First-principles data

1. ZnCdAsCl in R3m, no. 160: PBEsol+D3(BJ) cell volume (hexagonal axes, Z = 3) 306.3 Å³
2. ordered BiSbS0.5Se0.5Te2 in Cm, no. 8: SevenNet-0+D3(BJ) (machine-learned potential) cell volume 606.9 Å³, number of atoms in the cell 20
3. PrTlTe2 in R-3m, no. 166: DFT (r2SCAN) cell volume (hexagonal axes, Z = 3) 448.1 Å³, volume per atom 37.34 Å³
4. 3R graphite (carbon): DFT (LDA) cell volume (hexagonal axes) 51.78 Å³, number of atoms in the cell 6